Calculated properties

calcite-type FeBO3 (space group R-3c), B 1s core level by HSE06 → core-level-to-VBM binding energy difference 188.06 eV
Fe3SnAl2 (space group P4/mmm) by PET-OMat-S (machine-learned potential) → ΔEf -0.09 eV atom⁻¹
K2VO2F3 (space group Pnma) by r²SCAN → electron effective mass me* along the b direction 8.8 m₀, conduction-band effective mass along a 9.8 m₀
MgPt3 (space group Pm-3m) by PBEsol + SOC → phonon energy ħω below which 50% of the resistivity ρ(77 K) arises 13 meV
YMgAgAu (space group F-43m) by r²SCAN → color coordinate L* 79, a* 11, b* coordinate in CIELAB colour space 25, C*ab 28
Sr3Ag6Sb5 (space group Pmmn) by r2SCAN+rVV10 → average Bader charge of Sr 1.42 e, average Bader charge of Ag -0.22 e, average Bader charge of Sb -0.58 e
ordered Hf0.5Ti0.5P (space group P63mc) by r²SCAN → density of states at the Fermi level 0.34 per eV per atom
I4/mmm Mn3Ga(100)/Pm-3m LaAlO3(100) stack by r2SCAN+rVV10 → minimum interfacial distance 2.06 Å, interfacial dipole energy 1.45 eV
Y2NiSnO6 (space group P4/mmm) by GGA-PBEsol → magnetization M 0.05 μB/atom
SrCuAlGe2 (space group I-4m2) by r²SCAN → spectral reflectance R(λ) at 450 nm 56 %, spectral reflectance R(λ) at 550 nm 48 %, spectral reflectance R(λ) at 633 nm 46 %, spectral reflectance R(λ) at 650 nm 45 %
spinel ZnCr2S4 (space group Fd-3m) by HSE06 → calculated smallest direct band-gap energy Eg,dir 1.81 eV
CuHfSn2S5 (space group Cmc21) by r²SCAN → density of states at the Fermi level 0.42 per eV per atom
CrNiPdPt (space group I-4m2) by r²SCAN → ħω_p 4.18 eV, rms electron group velocity at EF 3.22 ×10⁵ m/s, λ × ρ0 9.90 ×10⁻¹⁶ Ω m², minimum unscreened plasma frequency 2.81 eV, maximum plasma frequency 4.72 eV, ρλ along the most favorable axis 8.11 ×10⁻¹⁶ Ω m²
Sr2Zr3O8 (space group C2/m), zirconium-site niobium (Nb(Zr)), Wyckoff site 4h, x = 0, y = 0.26, z = 0.5 by r2SCAN with HSE06 band edges (remark: further charges may be stable) → zero-phonon line (ZPL) for hole capture at q = 0 4.17 eV, lattice relaxation energy for hole capture by the 0 charge state 1.21 eV, average phonon energy ⟨ħω⟩ for hole trapping at a defect of charge 0 69 meV, lower bound on the electron–phonon coupling strength (Huang–Rhys S) for hole capture at defect charge 0 17.6, luminescence band maximum for radiative capture of a hole by the defect with charge 0 2.96 eV
Rh2Sn3S3 (space group R-3) by r2SCAN + SOC → VB spin splitting 0.00 meV, VB spin-splitting coefficient α 0.00 eV Å, CB spin splitting 0.00 meV, SOC-induced spin-splitting parameter α (conduction band) 0.00 eV Å
Mg3N2 (space group Ia-3), holes by r2SCAN + SOC → thermopower at 900 K for a doping level of 1e+18 cm⁻³ 883 μV K⁻¹, thermopower at 900 K for a doping level of 1e+19 cm⁻³ 685 μV K⁻¹, thermopower at 900 K for a doping level of 1e+20 cm⁻³ 487 μV K⁻¹, thermopower at 900 K for a doping level of 1e+21 cm⁻³ 289 μV K⁻¹